Computed values

1. alpha-Ga2O3 in R-3c: derived from DFT (r2SCAN) r²SCAN bandgap before the G₀W₀ correction 3.57 eV